SrMgAsO4F [C2/c] by r2SCAN+D3(BJ)-ATM (remark: doubtful) -> m_h* (harmonic average over directions) 4.311 m₀
Ca5B3O9F [Cm], +4.5% shear strain between [100] and [010] by r2SCAN (remark: doubtful) -> m_h* (harmonic average over directions) 3.445 m₀
ZrTeSe4 [C2/m], -3% biaxial strain in the (100) plane by v2-sregTM -> m_h* (harmonic average over directions) 0.228 m₀
Cs2TiWN4 [I-4] by WC -> m_h* (harmonic average over directions) 0.532 m₀
Sn2Zn2SeTe3 [P3m1] by r2SCAN+rVV10 -> m_h* (harmonic average over directions) 0.441 m₀
Na5LiBi2O8 [Cmmm] by HLE16 (remark: doubtful) -> m_h* (harmonic average over directions) 3.477 m₀
InAlPAs [P3m1] by LDA+SOC -> m_h* (harmonic average over directions) 0.133 m₀
In2Sb2TeS3Se2 [Pm] by r2SCAN+D3(BJ) -> m_h* (harmonic average over directions) 0.567 m₀, maximum zone-centre vibrational frequency of the computational cell 337.9 1/cm
SrO2 [Pnma], +1% biaxial strain in the (010) plane by r2SCAN -> m_h* (harmonic average over directions) 1.678 m₀, E_strain 1.127 meV atom⁻¹, mean in-plane normal stress in the tension-positive convention 1.299 GPa
V2MoO8 [Cmm2], +2% biaxial strain in the (010) plane by r2SCAN -> m_h* (harmonic average over directions) 2.072 m₀, E_strain 5.177 meV atom⁻¹, mean in-plane normal stress in the tension-positive convention 3.325 GPa
Sr3MoO6 [P2_1/c], -2% biaxial strain in the (100) plane by PBEsol (remark: doubtful) -> m_h* (harmonic average over directions) 3.425 m₀
SrBa3S4 [Cmmm] by PBEsol -> m_h* (harmonic average over directions) 0.518 m₀, Hill shear modulus 27.83 GPa, Young's modulus (Voigt–Reuss–Hill average) 69.88 GPa, Voigt-Reuss-Hill Poisson ratio ν_VRH 0.255, longitudinal wave velocity of the polycrystalline aggregate 4.461 km/s
Ca3Sc2O6 [I4/mmm] by PBEsol -> m_h* (harmonic average over directions) 1.210 m₀
Al4P3As [Amm2] by TASK -> m_h* (harmonic average over directions) 0.392 m₀
LuAlH6 [R-3m], at 4 GPa by r2SCAN+D4 (remark: doubtful) -> m_h* (harmonic average over directions) 0.454 m₀
Y2Sc3In2N7 [R3m] by PBEsol -> m_h* (harmonic average over directions) 0.441 m₀, Hill shear modulus 113.5 GPa, Young's modulus (Voigt–Reuss–Hill average) 283.6 GPa, C11 364.8 GPa, C12 110.5 GPa
SnF4 [C2/c], at 2 GPa by rVV10 (remark: doubtful) -> m_h* (harmonic average over directions) 3.326 m₀
C6H6N2OSe2 [P21], on the lattice of C6H6N2OS2 by LDA -> m_h* (harmonic average over directions) 1.913 m₀
Li3Lu3SeS5 [Cm] by PBEsol -> m_h* (harmonic average over directions) 0.757 m₀, Hill shear modulus 34.98 GPa, Young's modulus (Voigt–Reuss–Hill average) 86.11 GPa, maximum zone-centre vibrational frequency of the computational cell 292.8 1/cm, E_mix (ref. LiLuS2 and LiLuSe2, both R-3m) 3.367 meV atom⁻¹, Voigt-Reuss-Hill Poisson ratio ν_VRH 0.231
Ti3Pt3Ge2Si [Imm2], +0.8% biaxial strain in the (001) plane by PBEsol -> m_h* (harmonic average over directions) 0.730 m₀, E_strain 1.274 meV atom⁻¹, mean in-plane normal stress in the tension-positive convention 1.580 GPa
PbZn7O8 [P3m1], +4.5% biaxial strain in the (0001) plane, other dimensions held by PBEsol -> m_h* (harmonic average over directions) 1.956 m₀, E_strain 39.22 meV atom⁻¹, mean in-plane normal stress in the tension-positive convention 10.17 GPa
VSbO5 [C2/c] by r2SCAN -> m_h* (harmonic average over directions) 3.514 m₀
Hg3Zn3S5Se [P3m1] by PBEsol (remark: doubtful: the gap is so narrow that the bands may be inverted) -> m_h* (harmonic average over directions) 0.126 m₀
Ni2Ge3O8 [C2/m] by r2SCAN+rVV10 (remark: doubtful) -> m_h* (harmonic average over directions) 1.844 m₀
Cd2Hf7O16 [R-3] by r2SCAN (remark: doubtful) -> m_h* (harmonic average over directions) 6.632 m₀
YIn2AlN4 [I-4] by LDA (remark: doubtful) -> m_h* (harmonic average over directions) 2.142 m₀
K2NaVO8 [I-42m] by AM05 -> m_h* (harmonic average over directions) 3.404 m₀
Sr2PI [R-3m] by PBEsol -> m_h* (harmonic average over directions) 0.687 m₀, Hill shear modulus 19.53 GPa, Young's modulus (Voigt–Reuss–Hill average) 48.62 GPa, C11 63.83 GPa, C12 18.05 GPa
Al8P3As4Sb [Pm] by PBEsol+D3 -> m_h* (harmonic average over directions) 0.297 m₀
C2H6Zn [P2_1/c] by rVV10 (remark: doubtful) -> m_h* (harmonic average over directions) 2.079 m₀
Mg4HgPbSe4Te2 [Cm], -1.5% biaxial strain in the (010) plane by rSCAN -> m_h* (harmonic average over directions) 1.266 m₀
Rb2CaCl2Br2 [I4/mmm] by r2SCAN (remark: doubtful) -> m_h* (harmonic average over directions) 2.286 m₀